[MACE-MPA-0 (machine-learned potential)] quartz (SiO2) [No. 154]: cell volume = 120.4 Å³, number of formula units Z = 3, volume per atom = 13.37 Å³
[WC] In2AlGaP3As [No. 38]: cell volume (16 atoms) = 374.9 Å³
[N12] BeCd4STe4 [No. 44]: cell volume = 592.3 Å³, number of atoms in the cell = 20
[r2SCAN meta-GGA] Ti2AuBe2 [No. 127]: cell volume (Z = 2) = 131.8 Å³
[PBE+D3(BJ)] Se3Cl2 [No. 14]: cell volume (Z = 4) = 516.2 Å³, volume per atom = 25.81 Å³
[HSE06+D3] CdAlSbS [No. 160]: cell volume (hexagonal axes) = 314.4 Å³, number of formula units Z = 3
[PET-OMat-S (machine-learned potential)] Sc4IrPtGa2 [No. 166]: cell volume (hexagonal axes) = 436.9 Å³, number of atoms in the cell = 24
[r2SCAN meta-GGA] Al15Sn8NbO32 [No. 1]: cell volume (Z = 1) = 794.1 Å³, volume per atom = 14.18 Å³
[r2SCAN meta-GGA] Zr3Ir4 [No. 148]: cell volume (hexagonal axes) = 728.7 Å³, number of atoms in the cell = 42
[r²SCAN+U] Na2FePtO4(OH) [No. 12]: cell volume = 431.6 Å³, number of formula units Z = 4
[r2SCAN meta-GGA] Hf3Ta2AlC2 [No. 156]: cell volume (Z = 1) = 128.8 Å³, volume per atom = 16.10 Å³
[r2SCAN meta-GGA] ordered Hf0.125Ti0.875O2 [No. 1]: cell volume = 264.7 Å³, number of atoms in the cell = 24, volume per atom = 11.03 Å³
[r2SCAN meta-GGA] K3NaP2O7 [No. 20]: cell volume = 808.1 Å³, number of atoms in the cell = 52, volume per atom = 15.54 Å³
[GGA-PBE] MgIr2O4 [No. 227]: cell volume (56 atoms) = 671.0 Å³
[r²SCAN+SOC] Ti3Sn [Cmcm]: cell volume = 284.7 Å³, number of formula units Z = 4
[r2SCAN meta-GGA] Mg2Cd [No. 139]: cell volume (Z = 2) = 129.6 Å³, volume per atom = 21.60 Å³
[r²SCAN+U] Pu2TiF8 [No. 12]: cell volume = 335.5 Å³, number of formula units Z = 2, volume per atom = 15.25 Å³
[r2SCAN meta-GGA] VRhAl5 [No. 123]: cell volume = 109.7 Å³, number of atoms in the cell = 7, volume per atom = 15.67 Å³
[r2SCAN meta-GGA] Ba3Al2Si2 [Immm]: cell volume (14 atoms) = 443.2 Å³, volume per atom = 31.66 Å³
[DFT-LDA] AgInSn [No. 131]: cell volume = 140.7 Å³, number of formula units Z = 2
[r2SCAN meta-GGA] Ti2V2C3 [No. 12]: cell volume = 150.9 Å³, number of formula units Z = 2, volume per atom = 10.78 Å³
[MACE-MPA-0 (machine-learned potential)] MgCd2ZnO4 [No. 156]: cell volume = 116.6 Å³, number of formula units Z = 1, volume per atom = 14.58 Å³
[r2SCAN meta-GGA] Y3Ni2Ge3Si [Cm]: cell volume (18 atoms) = 333.2 Å³
[GGA-PBEsol] Mg2Sc2AlGaO8 [No. 6]: cell volume = 154.0 Å³, number of atoms in the cell = 14
[HSE06 hybrid DFT] MgCd2O3 [No. 9]: cell volume (24 atoms) = 351.1 Å³, volume per atom = 14.63 Å³
[r²SCAN+SOC] Ca3YAl8 [No. 156]: cell volume (Z = 1) = 250.7 Å³
[HSE06 hybrid DFT] BaPtSnSi2 [I4mm]: cell volume (Z = 2) = 220.0 Å³
[r2SCAN meta-GGA] V9W2 [No. 12]: cell volume (22 atoms) = 302.9 Å³, volume per atom = 13.77 Å³
[GGA-PBEsol] BaPtSi [No. 198]: cell volume = 292.0 Å³, number of atoms in the cell = 12, volume per atom = 24.33 Å³
[DFT-LDA] InS [No. 160]: cell volume (hexagonal axes, 12 atoms) = 300.0 Å³, volume per atom = 25.00 Å³
[PET-OMat-S (machine-learned potential)] Sn3Se2S2 [No. 2]: cell volume = 197.1 Å³, number of atoms in the cell = 7
[r²SCAN+rVV10] Lu2NiSn6 [Cmmm]: cell volume = 416.9 Å³, number of atoms in the cell = 18